{"formula": "magnesium zinc sulfide (MgZn4S5)", "sg": "R3m", "xc": "DFT (PBEsol)", "unit cell volume (hexagonal axes) [Å³]": 596.3, "number of formula units Z": 3}